[r2SCAN meta-GGA] PbHg3Te4 (P-43m): atomic volume = 38.6 Å³/atom
[GGA-PBEsol] tantalum(III) nitride (TaN) (Pm3̄m): lowest zone-centre optic mode frequency (negative when imaginary) = 131.8 1/cm
[r2SCAN+U shifted to the HSE06 gap] MgV2O2(PO4)2 (P1): long-wavelength limit of the optical refractive index n_∞ = 1.92, high-frequency dielectric constant ε_∞ = 3.69, index of refraction n for 589 nm light = 1.99, long-wavelength Δn = 0.285, 589 nm birefringence = 0.343, photon energy at which the direct absorption coefficient reaches 1 μm⁻¹ = 2.64 eV
[r2SCAN with HSE06 band edges] lanthanum/silicon(110) metal-semiconductor junction: Schottky barrier height for electrons = 0.418 eV, Schottky barrier height for holes = 0.701 eV; vs lab value: La on Si: Schottky barrier for electrons 0.4 eV (n-type), Schottky barrier for holes 0.7 eV (p-type)
[r2SCAN+rVV10] amorphous Ti₀.₆₁Hf₀.₃₉O₂ (remark: a learned potential made the glass): mean Born charge of Hf = 5.35 e, mean Born charge of O = -2.58 e, mean Born charge of Ti = 5.02 e
[r2SCAN meta-GGA] InSn₄Te₅ (R3̄m): density = 6.41 g/cc, energy above the lowest-energy combination of other phases = 28 meV per atom, cohesive energy of the solid = 2.96 eV atom⁻¹, electronic density of states at the Fermi level N(E_F) = 0.32 per eV per atom
[r2SCAN meta-GGA] MnIrAl₂ (I4/mmm): partial DOS of Mn 3d states at E_F per eV and Mn atom = 0.59, partial DOS of Ir 5d states at E_F per eV and Ir atom = 0.30, partial DOS of Al 3p states at E_F per eV and Al atom = 0.13
[GGA-PBEsol] Ti₄WMn₅ (P4/mmm), (101) surface, film 11.6 angstroms in thickness: average DOS within approximately ±0.2 eV of the Fermi level = 0.890 states/eV per atom, near-E_F spin polarization = -13.74 %, max. atomic spin moment m_s = 3.318 μB